formula & symmetry & case & method & result \\
\hline
tetragonal AlPd$_6$Mn & P4/mmm, No. 123 & - & r2SCAN & electron occupation of the 3d subshell per manganese atom 5.4; occupied Mn 3d band center relative to the Fermi level -2.90 eV; electron occupation of the 4d subshell per palladium atom 9.3; occupied Pd 4d band center relative to the Fermi level -2.78 eV; electron occupation of the 3p subshell per aluminum atom 1.9; occupied Al 3p band center relative to the Fermi level -3.92 eV \\
cubic Ta$_7$AlN$_8$ & Fm$\bar{3}$m, No. 225 & - & r2SCAN & K$_0$ 338 GPa \\
BaCaO6Zr2 & P4/mmm, no. 123 & - & r²SCAN shifted to the HSE06 gap & refractive index in the long-wavelength limit 2.00; optical dielectric constant 4.01; real part of the complex refractive index at 589 nm 2.04; long-wavelength Δn 0.002; birefringence at a wavelength of 589 nm 0.002; V$_d$ 36 \\
orthorhombic Bi$_3$In$_3$Cu & Fmm2, No. 42 & - & HSE06 & computed band-gap energy 0.0 eV \\
tetragonal SnPd$_4$Mg$_3$ & I4/mmm, No. 139 & - & r2SCAN & unscreened Drude ħω_p 6.92 eV; lowest plasmon frequency 12.01 eV; plasmonic quality factor −ε$_1$/ε$_2$ at 633 nm 1.6; total solar absorptance of an opaque surface 28 %; visible light transmittance of a 10 nm film 56 %; width of the energy range where the principal components of Re ε differ in sign 0.00 eV \\
rhombohedral BiSc$_2$S & R3m, No. 160 & - & r2SCAN & shear modulus 32.5 GPa; Young's modulus E 85.8 GPa; Poisson ratio 0.32; density ρ 6.30 g/cm3; bulk modulus under hydrostatic loading 76.0 GPa; A$_U$ 1.5 \\
orthorhombic CrPdO$_4$ & Cmmm, No. 65 & 300 K & r2SCAN & percentage ratio of third-order to harmonic forces under classical thermal sampling 12; percentage contribution of four-phonon processes to the scattering of heat-carrying phonons 4; 100 × κ$_C$/(κ$_P$ + κ$_C$) 1 \\
trigonal OsFeCsO$_6$ & P312, No. 149 & - & r²SCAN+U & m$_n$* parallel to the (001) plane 1.3 m₀; electron effective mass along the c axis 5.6 m₀ \\